r2SCAN predicts that the (0 1 0) surface plane of monoclinic ZnMoO4 (terminated by 2 O, with Zn beneath, from the bulk band edges) has a surface electron affinity χ of 4.77 eV.
r2SCAN gives the (100) surface of CuHg2BS4 (space group I-4) (ending in S over S, from the bulk band edges) a surface electron affinity χ of 4.47 eV.